Simulation summary

[PET-OMAD-S (machine-learned potential)] Be2HgTe3 (space group Imm2): shear modulus (Hill average) = 25.46 GPa, Young's modulus (Hill average) = 65.59 GPa, Poisson's ratio (Hill average) = 0.288, longitudinal speed of sound in a polycrystal = 3.622 km/s, transverse speed of sound in a polycrystal = 1.975 km/s, elastic Debye temperature = 222.8 K
[PET-MAD-S 1.6 (machine-learned potential)] AlGa2In3P3Sb3 (space group P31m), at the lattice parameters of In3AlGa2As3Sb3: shear modulus (Hill average) = 28.09 GPa, Young's modulus (Hill average) = 69.71 GPa, elastic constant C11 = 86.20 GPa, elastic constant C12 = 28.71 GPa, elastic constant C13 = 17.39 GPa, elastic constant C33 = 103.8 GPa
[PBEsol] In7P4As3 (space group R3m): shear modulus (Hill average) = 29.33 GPa, Young's modulus (Hill average) = 75.89 GPa, elastic constant C11 = 106.7 GPa, elastic constant C12 = 42.10 GPa, elastic constant C13 = 35.03 GPa, elastic constant C33 = 113.9 GPa
[PET-OMat-S (machine-learned potential)] Al2GaHf (space group P4/mmm): shear modulus (Hill average) = 49.99 GPa, Young's modulus (Hill average) = 127.9 GPa, elastic constant C11 = 161.3 GPa, elastic constant C12 = 74.36 GPa, elastic constant C13 = 64.05 GPa, elastic constant C33 = 143.4 GPa
[PET-OMAD-S (machine-learned potential)] Pd7Tl (space group I4/mmm): shear modulus (Hill average) = 41.77 GPa, Young's modulus (Hill average) = 115.8 GPa, elastic constant C11 = 200.9 GPa, elastic constant C12 = 149.2 GPa, elastic constant C13 = 158.7 GPa, elastic constant C33 = 199.0 GPa
[SevenNet-l3i5 (machine-learned potential)] Cu9LiNi2 (space group P-3m1): shear modulus (Hill average) = 47.75 GPa, Young's modulus (Hill average) = 128.1 GPa, highest zone-centre vibration of the computed cell = 473.9 cm⁻¹, energy of mixing from LiCu3 and NiCu3 in the Pm-3m structure = -17.46 meV/atom, Poisson's ratio (Hill average) = 0.341, longitudinal speed of sound in a polycrystal = 4.882 km/s
[MACE-MPA-0 (machine-learned potential)] Zr5MoCu2 (space group I4/mmm): shear modulus (Hill average) = 28.72 GPa, Young's modulus (Hill average) = 78.61 GPa, elastic constant C11 = 162.3 GPa, elastic constant C12 = 84.25 GPa, elastic constant C13 = 80.94 GPa, elastic constant C33 = 105.9 GPa
[PET-OMat-S (machine-learned potential)] ordered AlP0.25As0.75 (space group P-4m2): shear modulus (Hill average) = 41.16 GPa, Young's modulus (Hill average) = 103.5 GPa, elastic constant C11 = 134.0 GPa, elastic constant C12 = 27.24 GPa, elastic constant C13 = 51.96 GPa, elastic constant C33 = 108.3 GPa